DFT results

SnZnAg<sub>2</sub>STe<sub>3</sub> (space group Cm)
functional: PET-OMat-S (machine-learned potential)
VRH shear modulus G: 14.14 GPa
polycrystalline Young's modulus (Hill): 38.05 GPa
Poisson's ratio (Voigt–Reuss–Hill average): 0.345
longitudinal acoustic velocity (polycrystalline average): 3.284 km s⁻¹
transverse sound velocity v<sub>t</sub> of the polycrystalline aggregate: 1.596 km s⁻¹
θ<sub>D</sub> from elastic constants: 171.0 K

HfScPdAu3 (space group Imm2)
functional: PET-OMat-S (machine-learned potential)
VRH shear modulus G: 53.87 GPa
polycrystalline Young's modulus (Hill): 142.8 GPa
highest Gamma-point phonon wavenumber of the calculated cell: 225.4 cm⁻¹
enthalpy of mixing ΔH<sub>mix</sub> from the P4mm end members Sc<sub>2</sub>PdAu<sub>3</sub> and Hf<sub>2</sub>PdAu<sub>3</sub>: -17.83 meV per atom
Poisson's ratio (Voigt–Reuss–Hill average): 0.326
longitudinal acoustic velocity (polycrystalline average): 3.861 km s⁻¹

Bi<sub>2</sub>AuRb<sub>2</sub>Cs<sub>3</sub> (space group R-3m)
functional: PET-OMAD-S (machine-learned potential)
VRH shear modulus G: 5.66 GPa
polycrystalline Young's modulus (Hill): 14.82 GPa
elastic modulus C<sub>11</sub>: 24.68 GPa
elastic modulus C<sub>12</sub>: 10.47 GPa
elastic modulus C<sub>13</sub>: 3.50 GPa
elastic modulus C<sub>33</sub>: 31.96 GPa

CuCo2CrO4 (space group C2/m)
functional: PET-OMat-S (machine-learned potential)
VRH shear modulus G: 47.01 GPa
polycrystalline Young's modulus (Hill): 128.2 GPa
Poisson's ratio (Voigt–Reuss–Hill average): 0.363
longitudinal acoustic velocity (polycrystalline average): 6.116 km s⁻¹
transverse sound velocity v<sub>t</sub> of the polycrystalline aggregate: 2.833 km s⁻¹
θ<sub>D</sub> from elastic constants: 433.3 K

HfPdNiAl (space group P-3m1)
functional: SevenNet-0 (machine-learned potential)
VRH shear modulus G: 37.33 GPa
polycrystalline Young's modulus (Hill): 103.8 GPa
elastic modulus C<sub>11</sub>: 200.2 GPa
elastic modulus C<sub>12</sub>: 129.0 GPa
elastic modulus C<sub>13</sub>: 130.4 GPa
elastic modulus C<sub>33</sub>: 242.7 GPa

Ga<sub>2</sub>Al<sub>2</sub>P<sub>2</sub>AsSb (space group Pmm2)
functional: DFT-PBEsol
VRH shear modulus G: 40.88 GPa
polycrystalline Young's modulus (Hill): 103.1 GPa
highest Gamma-point phonon wavenumber of the calculated cell: 410.4 cm⁻¹
enthalpy of mixing ΔH<sub>mix</sub> from the Pmm2 end members Ga<sub>4</sub>P<sub>2</sub>AsSb and Al<sub>4</sub>P<sub>2</sub>AsSb: 4.115 meV per atom
Poisson's ratio (Voigt–Reuss–Hill average): 0.261
empirically predicted hardness H<sub>V</sub>: 6.173 GPa

V<sub>2</sub>NiCoAs<sub>4</sub> (space group P-3m1)
functional: SevenNet-l3i5 (machine-learned potential)
VRH shear modulus G: 48.63 GPa
polycrystalline Young's modulus (Hill): 132.2 GPa
elastic modulus C<sub>11</sub>: 176.4 GPa
elastic modulus C<sub>12</sub>: 119.0 GPa
elastic modulus C<sub>13</sub>: 149.3 GPa
elastic modulus C<sub>33</sub>: 295.9 GPa

Cd<sub>2</sub>MgSeSTe (space group Cm)
functional: DFT-PBEsol
VRH shear modulus G: 15.03 GPa
polycrystalline Young's modulus (Hill): 40.90 GPa
Poisson's ratio (Voigt–Reuss–Hill average): 0.360
longitudinal acoustic velocity (polycrystalline average): 3.794 km s⁻¹
transverse sound velocity v<sub>t</sub> of the polycrystalline aggregate: 1.772 km s⁻¹